First-principles data

TlFr$_{2}$F$_{5}$ in P4/mmm | DFT-r2SCAN | conduction-band density-of-states effective mass: 0.81 m0 | effective density of states in the conduction band at 300 K: 1.8e+19 cm^-3 | E$_{CB2}$ − E$_{CB1}$: 3.16 eV | hole effective mass: 12 m0 | DOS effective mass m*$_{DOS}$ (holes): 14 m0 | N$_{v}$ at 300 K: 1.3e+21 cm^-3
CaLuGaO4 in Pnma | DFT-r2SCAN | conduction-band density-of-states effective mass: 0.42 m0 | effective density of states in the conduction band at 300 K: 6.8e+18 cm^-3 | E$_{CB2}$ − E$_{CB1}$: 1.15 eV | hole effective mass: 2.3 m0 | DOS effective mass m*$_{DOS}$ (holes): 2.4 m0 | N$_{v}$ at 300 K: 9.3e+19 cm^-3
Sr$_{2}$Cs$_{2}$SbP in P4mm | r2SCAN+rVV10 | conduction-band density-of-states effective mass: 0.28 m0 | effective density of states in the conduction band at 300 K: 3.7e+18 cm^-3 | E$_{CB2}$ − E$_{CB1}$: 0.05 eV | hole effective mass: 1.6 m0 | DOS effective mass m*$_{DOS}$ (holes): 2.6 m0 | N$_{v}$ at 300 K: 1.1e+20 cm^-3
NiNb2O6 in P42/mnm | r2SCAN+U | conduction-band density-of-states effective mass: 3.5 m0 | effective density of states in the conduction band at 300 K: 1.6e+20 cm^-3 | energy separation to the next conduction band of the same spin: 0.01 eV | hole effective mass: 2.2 m0 | DOS effective mass m*$_{DOS}$ (holes): 2.1 m0 | N$_{v}$ at 300 K: 7.5e+19 cm^-3
HgTl$_{2}$Cl$_{2}$ in Cmcm | r2SCAN+rVV10 | conduction-band density-of-states effective mass: 0.40 m0 | effective density of states in the conduction band at 300 K: 6.3e+18 cm^-3 | E$_{CB2}$ − E$_{CB1}$: 0.22 eV | hole effective mass: 0.39 m0 | DOS effective mass m*$_{DOS}$ (holes): 0.44 m0 | N$_{v}$ at 300 K: 7.3e+18 cm^-3
V$_{2}$ZrLi$_{3}$Se$_{6}$ in C2/m | DFT-r2SCAN | conduction-band density-of-states effective mass: 14 m0 | effective density of states in the conduction band at 300 K: 1.3e+21 cm^-3 | energy separation to the next conduction band of the same spin: 0.70 eV | hole effective mass: 2.4 m0 | DOS effective mass m*$_{DOS}$ (holes): 2.9 m0 | N$_{v}$ at 300 K: 1.2e+20 cm^-3
SnRb$_{2}$O$_{3}$ in Cmcm | DFT-r2SCAN | conduction-band density-of-states effective mass: 0.41 m0 | effective density of states in the conduction band at 300 K: 6.6e+18 cm^-3 | E$_{CB2}$ − E$_{CB1}$: 2.88 eV | hole effective mass: 4.3 m0 | DOS effective mass m*$_{DOS}$ (holes): 5.5 m0 | N$_{v}$ at 300 K: 3.2e+20 cm^-3
Ba$_{6}$Si$_{2}$HBr$_{3}$ in C2/m | r2SCAN+rVV10 | conduction-band density-of-states effective mass: 1.1 m0 | effective density of states in the conduction band at 300 K: 2.9e+19 cm^-3 | E$_{CB2}$ − E$_{CB1}$: 0.37 eV | hole effective mass: 1.3 m0 | DOS effective mass m*$_{DOS}$ (holes): 2.4 m0 | N$_{v}$ at 300 K: 9.1e+19 cm^-3
Mg$_{4}$P$_{6}$N$_{12}$Se in I$\bar{4}$3m | DFT-r2SCAN | conduction-band density-of-states effective mass: 0.47 m0 | effective density of states in the conduction band at 300 K: 8e+18 cm^-3 | E$_{CB2}$ − E$_{CB1}$: 0.56 eV | hole effective mass: 7.2 m0 | DOS effective mass m*$_{DOS}$ (holes): 18 m0 | N$_{v}$ at 300 K: 2e+21 cm^-3
SnMnRb$_{2}$O$_{4}$ in I$\bar{4}$ | r2SCAN+U | conduction-band density-of-states effective mass: 0.40 m0 | effective density of states in the conduction band at 300 K: 6.4e+18 cm^-3 | energy separation to the next conduction band of the same spin: 1.69 eV | hole effective mass: 9.3 m0 | DOS effective mass m*$_{DOS}$ (holes): 8.0 m0 | N$_{v}$ at 300 K: 5.7e+20 cm^-3
OsCrKO$_{6}$ in P312 | DFT-r2SCAN | conduction-band density-of-states effective mass: 8.9 m0 | effective density of states in the conduction band at 300 K: 6.6e+20 cm^-3 | energy separation to the next conduction band of the same spin: 0.11 eV | hole effective mass: 2.3 m0 | DOS effective mass m*$_{DOS}$ (holes): 7.6 m0 | N$_{v}$ at 300 K: 5.2e+20 cm^-3
LaCuTa2O7Br in P4/mmm | DFT-r2SCAN | conduction-band density-of-states effective mass: 2.4 m0 | effective density of states in the conduction band at 300 K: 9.1e+19 cm^-3 | energy separation to the next conduction band of the same spin: 2.62 eV | hole effective mass: 0.81 m0 | DOS effective mass m*$_{DOS}$ (holes): 2.4 m0 | N$_{v}$ at 300 K: 9.5e+19 cm^-3
Na2BiInO4 in P2/m | DFT-r2SCAN | conduction-band density-of-states effective mass: 1.0 m0 | effective density of states in the conduction band at 300 K: 2.6e+19 cm^-3 | E$_{CB2}$ − E$_{CB1}$: 0.67 eV | hole effective mass: 2.3 m0 | DOS effective mass m*$_{DOS}$ (holes): 4.2 m0 | N$_{v}$ at 300 K: 2.1e+20 cm^-3
Pa$_{2}$TlNa$_{3}$Se$_{6}$ in C2/m | r2SCAN+rVV10 | conduction-band density-of-states effective mass: 4.8 m0 | effective density of states in the conduction band at 300 K: 2.6e+20 cm^-3 | energy separation to the next conduction band of the same spin: 0.05 eV | DOS effective mass m*$_{DOS}$ (holes): 19 m0 | N$_{v}$ at 300 K: 2e+21 cm^-3 | energy separation to the next valence band of the same spin: 0.05 eV
Ru$_{2}$K$_{5}$CsO$_{9}$ in Pnma | DFT-r2SCAN | conduction-band density-of-states effective mass: 22 m0 | effective density of states in the conduction band at 300 K: 2.6e+21 cm^-3 | energy separation to the next conduction band of the same spin: 0.00 eV | DOS effective mass m*$_{DOS}$ (holes): 24 m0 | N$_{v}$ at 300 K: 3e+21 cm^-3 | energy separation to the next valence band of the same spin: 0.00 eV
low kalsilite (AlKSiO$_{4}$) | DFT-r2SCAN | conduction-band density-of-states effective mass: 0.50 m0 | effective density of states in the conduction band at 300 K: 8.9e+18 cm^-3 | E$_{CB2}$ − E$_{CB1}$: 1.90 eV | hole effective mass: 3.0 m0 | DOS effective mass m*$_{DOS}$ (holes): 5.1 m0 | N$_{v}$ at 300 K: 2.9e+20 cm^-3
Al$_{3}$GaN$_{4}$ in P$\bar{4}$3m | DFT-r2SCAN | conduction-band density-of-states effective mass: 1.0 m0 | effective density of states in the conduction band at 300 K: 2.6e+19 cm^-3 | E$_{CB2}$ − E$_{CB1}$: 0.00 eV | hole effective mass: 1.3 m0 | DOS effective mass m*$_{DOS}$ (holes): 7.9 m0 | N$_{v}$ at 300 K: 5.6e+20 cm^-3
C$_{10}$H$_{17}$Cl$_{5}$ORuS$_{2}$ in P$\bar{1}$ | r2SCAN+rVV10 | conduction-band density-of-states effective mass: 7.3 m0 | effective density of states in the conduction band at 300 K: 5e+20 cm^-3 | E$_{CB2}$ − E$_{CB1}$: 0.13 eV | hole effective mass: 19 m0 | DOS effective mass m*$_{DOS}$ (holes): 11 m0 | N$_{v}$ at 300 K: 8.6e+20 cm^-3
MoTlHBr$_{6}$ in C2 | r2SCAN+U+rVV10 | conduction-band density-of-states effective mass: 11 m0 | effective density of states in the conduction band at 300 K: 9.5e+20 cm^-3 | energy separation to the next conduction band of the same spin: 2.05 eV | hole effective mass: 4.0 m0 | DOS effective mass m*$_{DOS}$ (holes): 5.5 m0 | N$_{v}$ at 300 K: 3.2e+20 cm^-3
Na$_{2}$MgPO$_{4}$F in Pbcn | DFT-r2SCAN | conduction-band density-of-states effective mass: 0.52 m0 | effective density of states in the conduction band at 300 K: 9.4e+18 cm^-3 | E$_{CB2}$ − E$_{CB1}$: 0.68 eV | hole effective mass: 21 m0 | DOS effective mass m*$_{DOS}$ (holes): 15 m0 | N$_{v}$ at 300 K: 1.4e+21 cm^-3
FeLaN$_{2}$ in P3$_{1}$21 | DFT-r2SCAN | conduction-band density-of-states effective mass: 2.7 m0 | effective density of states in the conduction band at 300 K: 1.1e+20 cm^-3 | energy separation to the next conduction band of the same spin: 0.00 eV | hole effective mass: 4.4 m0 | DOS effective mass m*$_{DOS}$ (holes): 7.8 m0 | N$_{v}$ at 300 K: 5.5e+20 cm^-3
C$_{18}$H$_{16}$BrN in P$\bar{1}$ | r2SCAN+rVV10 | conduction-band density-of-states effective mass: 2.4 m0 | effective density of states in the conduction band at 300 K: 9.4e+19 cm^-3 | E$_{CB2}$ − E$_{CB1}$: 0.08 eV | hole effective mass: 47 m0 | DOS effective mass m*$_{DOS}$ (holes): 15 m0 | N$_{v}$ at 300 K: 1.4e+21 cm^-3
TiTeSe4 in Imma | r2SCAN+rVV10 | conduction-band density-of-states effective mass: 1.1 m0 | effective density of states in the conduction band at 300 K: 2.8e+19 cm^-3 | E$_{CB2}$ − E$_{CB1}$: 0.12 eV | hole effective mass: 0.13 m0 | DOS effective mass m*$_{DOS}$ (holes): 0.12 m0 | N$_{v}$ at 300 K: 1.1e+18 cm^-3
ZrTlCs$_{2}$OF$_{5}$ in I4mm | DFT-r2SCAN | conduction-band density-of-states effective mass: 3.4 m0 | effective density of states in the conduction band at 300 K: 1.5e+20 cm^-3 | E$_{CB2}$ − E$_{CB1}$: 0.15 eV | hole effective mass: 1.1 m0 | DOS effective mass m*$_{DOS}$ (holes): 5.3 m0 | N$_{v}$ at 300 K: 3.1e+20 cm^-3
AgSrIO$_{6}$ in P312 | DFT-r2SCAN | conduction-band density-of-states effective mass: 8.3 m0 | effective density of states in the conduction band at 300 K: 6e+20 cm^-3 | energy separation to the next conduction band of the same spin: 0.24 eV | hole effective mass: 9.8 m0 | DOS effective mass m*$_{DOS}$ (holes): 13 m0 | N$_{v}$ at 300 K: 1.2e+21 cm^-3
francisite-type YCu$_{3}$O$_{8}$Se$_{2}$Cl | DFT-r2SCAN | conduction-band density-of-states effective mass: 2.9 m0 | effective density of states in the conduction band at 300 K: 1.2e+20 cm^-3 | energy separation to the next conduction band of the same spin: 0.00 eV | separation between E$_{c}$↑ and E$_{c}$↓: 1.63 eV | hole effective mass: 2.1 m0 | DOS effective mass m*$_{DOS}$ (holes): 1.7 m0
CrAg$_{2}$KCl$_{6}$ in R3 | r2SCAN+U+rVV10 | conduction-band density-of-states effective mass: 14 m0 | effective density of states in the conduction band at 300 K: 1.2e+21 cm^-3 | energy separation to the next conduction band of the same spin: 0.02 eV | separation between E$_{c}$↑ and E$_{c}$↓: 1.21 eV | hole effective mass: 3.2 m0 | DOS effective mass m*$_{DOS}$ (holes): 6.9 m0
C8H6O4 in P21/c | r2SCAN+rVV10 | conduction-band density-of-states effective mass: 3.7 m0 | effective density of states in the conduction band at 300 K: 1.8e+20 cm^-3 | E$_{CB2}$ − E$_{CB1}$: 0.00 eV | hole effective mass: 2.5 m0 | DOS effective mass m*$_{DOS}$ (holes): 3.3 m0 | N$_{v}$ at 300 K: 1.5e+20 cm^-3
Pt$_{4}$Ti$_{2}$HfSb$_{4}$ in I$\bar{4}$2m | DFT-r2SCAN | conduction-band density-of-states effective mass: 1.1 m0 | effective density of states in the conduction band at 300 K: 2.9e+19 cm^-3 | E$_{CB2}$ − E$_{CB1}$: 0.14 eV | hole effective mass: 1.0 m0 | DOS effective mass m*$_{DOS}$ (holes): 3.3 m0 | N$_{v}$ at 300 K: 1.5e+20 cm^-3
AlInF$_{4}$ in I4/mcm | DFT-r2SCAN | conduction-band density-of-states effective mass: 1.3 m0 | effective density of states in the conduction band at 300 K: 3.8e+19 cm^-3 | E$_{CB2}$ − E$_{CB1}$: 0.00 eV | hole effective mass: 5.1 m0 | DOS effective mass m*$_{DOS}$ (holes): 6.7 m0 | N$_{v}$ at 300 K: 4.4e+20 cm^-3
Sn$_{2}$MgTl$_{2}$S$_{6}$ in C2/m | r2SCAN+rVV10 | conduction-band density-of-states effective mass: 0.98 m0 | effective density of states in the conduction band at 300 K: 2.4e+19 cm^-3 | E$_{CB2}$ − E$_{CB1}$: 0.56 eV | hole effective mass: 0.48 m0 | DOS effective mass m*$_{DOS}$ (holes): 0.86 m0 | N$_{v}$ at 300 K: 2e+19 cm^-3
CaAg2InCl8 in P2/m | r2SCAN+rVV10 | conduction-band density-of-states effective mass: 9.5 m0 | effective density of states in the conduction band at 300 K: 7.3e+20 cm^-3 | energy separation to the next conduction band of the same spin: 2.34 eV | hole effective mass: 4.9 m0 | DOS effective mass m*$_{DOS}$ (holes): 9.7 m0 | N$_{v}$ at 300 K: 7.6e+20 cm^-3